At the r2SCAN meta-GGA level, tetragonal HfZnN2 (I-42d) shows a mass per unit volume of 8.407 g/cm^3, a mean nearest-neighbour distance of 2.053 angstrom, a cell parameter a of 4.700 angstrom, a lattice constant c of 9.724 angstrom and a Hf-site bond length averaged over the 4 nearest neighbours of 2.047 angstrom.

At the vdW-DF3-opt2 level, trigonal Sn3TeS2 (P-3m1) shows a mass per unit volume of 5.66 g/cm^3, a formation energy with respect to competing phases of 45 meV atom⁻¹ and a density of states at the Fermi level of 0.01 per eV per atom.

According to r²SCAN+rVV10, monoclinic HfK2Te3 (P21/m) has a mass per unit volume of 5.16 g/cm^3, a formation energy with respect to competing phases of -26 meV atom⁻¹ and an E_coh per atom of 3.84 eV per atom.

According to r2SCAN meta-GGA, orthorhombic TiSc2O5 (Cmc21) has a mass per unit volume of 3.62 g/cm^3 and an E_coh per atom of 7.03 eV per atom.

According to r2SCAN meta-GGA, monoclinic Ir4In2Sc2Sr7Ba5O24 (P2) has a mass per unit volume of 7.15 g/cm^3, a formation energy with respect to competing phases of 25 meV atom⁻¹ and an E_coh per atom of 5.51 eV per atom.

At the r²SCAN+rVV10 level, monoclinic SnGa2HgAsP3 (Cm) shows a mass per unit volume of 5.63 g/cm^3, a formation energy with respect to competing phases of 55 meV atom⁻¹ and an E_coh per atom of 3.22 eV per atom.

According to r2SCAN meta-GGA, hexagonal HfCsCl3 (P63/mmc) has a mass per unit volume of 4.875 g/cm^3, a mean nearest-neighbour distance of 2.805 angstrom, a cell parameter a of 7.701 angstrom, a lattice constant c of 5.542 angstrom and a Cl-site bond length averaged over the 2 nearest neighbours of 2.618 angstrom.

According to r2SCAN meta-GGA, Ti6Co2AuC6 (Cmme) has a mass per unit volume of 6.83 g/cm^3, an E_coh per atom of 6.49 eV per atom and a density of states at the Fermi level of 0.308 per eV per atom.

According to r2SCAN meta-GGA, orthorhombic GaInAl2AsSb3 (Amm2) has a mass per unit volume of 4.846 g/cm^3, a mean nearest-neighbour distance of 2.622 angstrom, a cell parameter a of 4.351 angstrom, a cell length b of 8.707 angstrom, a lattice constant c of 12.28 angstrom and an As-site bond length averaged over the 4 nearest neighbours of 2.577 angstrom.

According to r2SCAN meta-GGA, TiW2N3 (P-62c) has a mass per unit volume of 12.80 g/cm^3, an E_coh per atom of 6.74 eV per atom and a density of states at the Fermi level of 0.39 per eV per atom.

According to r²SCAN+rVV10, tetragonal Ga2AgAsSe2 (I-4m2) has a mass per unit volume of 5.57 g/cm^3, a formation energy with respect to competing phases of 24 meV atom⁻¹ and an E_coh per atom of 3.42 eV per atom.

At the r2SCAN meta-GGA level, monoclinic RuNb3Ta6 (P21/m) shows a mass per unit volume of 13.91 g/cm^3, a formation energy with respect to competing phases of 27 meV atom⁻¹, an E_coh per atom of 7.45 eV per atom and a density of states at the Fermi level of 1.08 per eV per atom.

At the r2SCAN meta-GGA level, hexagonal Au2Ni3La (P6/mmm) shows a mass per unit volume of 11.6 g/cm^3.

According to r2SCAN meta-GGA, tetragonal Ni8La16O33 (I-4) has a mass per unit volume of 7.06 g/cm^3, a formation energy with respect to competing phases of 11 meV atom⁻¹, an E_coh per atom of 6.34 eV per atom and a density of states at the Fermi level of 0.01 per eV per atom.

According to r²SCAN+rVV10, melt-quenched amorphous Ge0.41As0.25Se0.34 (remark: a learned potential made the glass) has a dens. of 4.86 g/cm^3.

At the r2SCAN meta-GGA level, trigonal BiLa3Te2 (P-3m1) shows a mass per unit volume of 6.94 g/cm^3, a formation energy with respect to competing phases of 5 meV atom⁻¹, an E_coh per atom of 4.77 eV per atom and a density of states at the Fermi level of 0.54 per eV per atom.

According to r2SCAN meta-GGA, tetragonal Pt3Hf2 (I4/mmm) has a mass per unit volume of 17.76 g/cm^3, a formation energy with respect to competing phases of 15 meV atom⁻¹, an E_coh per atom of 7.14 eV per atom and a density of states at the Fermi level of 0.40 per eV per atom.

According to r²SCAN+rVV10, trigonal BTe (P-3m1) has a mass per unit volume of 5.44 g/cm^3 and an E_coh per atom of 4.27 eV per atom.

At the vdW-DF-cx level, rhombohedral As3Se2 (R-3m) shows a mass per unit volume of 6.10 g/cm^3, a formation energy with respect to competing phases of 123 meV atom⁻¹ and a density of states at the Fermi level of 0.63 per eV per atom.

At the r²SCAN+rVV10 level, MgPb2I6 (C2/m) shows a mass per unit volume of 5.510 g/cm^3, a mean nearest-neighbour distance of 3.064 angstrom, a cell parameter a of 18.89 angstrom, a cell length b of 4.390 angstrom, a lattice constant c of 8.884 angstrom and a lattice angle β of the conventional cell of 100.8 deg.

According to r2SCAN meta-GGA, orthorhombic Fe3GeN (Cmcm) has a mass per unit volume of 7.50 g/cm^3.

At the r2SCAN meta-GGA level, tetragonal SnAu4Sr2Ge3 (P-4m2) shows a mass per unit volume of 9.64 g/cm^3.

At the r2SCAN meta-GGA level, LaSc8Mg23 (P4/mmm) shows a mass per unit volume of 2.36 g/cm^3, a formation energy with respect to competing phases of 27 meV atom⁻¹, an E_coh per atom of 2.38 eV per atom and a density of states at the Fermi level of 0.75 per eV per atom.

When Dy3Ga5O12 (Ia-3d) is measured, the density is 7.25 g/cm³ (garnet). According to HSE06 hybrid DFT, dysprosium gallium garnet (DGG) has a mass per unit volume of 7.39 g/cm^3 and a formation energy with respect to competing phases of -51 meV atom⁻¹.

At the r2SCAN meta-GGA level, tetragonal Al2CoFe (I4/mmm) shows a mass per unit volume of 5.88 g/cm^3, a formation energy with respect to competing phases of 25 meV atom⁻¹, an E_coh per atom of 4.51 eV per atom and a density of states at the Fermi level of 0.22 per eV per atom.

At the r²SCAN+rVV10 level, BaTe3 (Pmma) shows a mass per unit volume of 5.89 g/cm^3.

At the r2SCAN meta-GGA level, Cu2PtZrO5 (Pnma) shows a mass per unit volume of 7.45 g/cm^3 and an E_coh per atom of 5.29 eV per atom.

According to r2SCAN meta-GGA, orthorhombic RhGeTe (Pbca) has a mass per unit volume of 8.45 g/cm^3, a formation energy with respect to competing phases of -51 meV atom⁻¹ and an E_coh per atom of 4.38 eV per atom.

At the vdW-DF3-opt2 level, orthorhombic Bi8Te (Pnma) shows a mass per unit volume of 9.44 g/cm^3 and a density of states at the Fermi level of 0.22 per eV per atom.

According to r2SCAN meta-GGA, monoclinic Be2Hf3B4 (C2/m) has a mass per unit volume of 10.27 g/cm^3, a formation energy with respect to competing phases of 16 meV atom⁻¹, an E_coh per atom of 6.52 eV per atom and a density of states at the Fermi level of 0.26 per eV per atom.

According to r2SCAN meta-GGA, monoclinic Ho3O7As (C2/m) has a mass per unit volume of 7.40 g/cm^3 and a formation energy with respect to competing phases of 13 meV atom⁻¹.

According to r2SCAN meta-GGA, orthorhombic W4Th3N12 (Amm2) has a mass per unit volume of 10.48 g/cm^3 and an E_coh per atom of 6.67 eV per atom.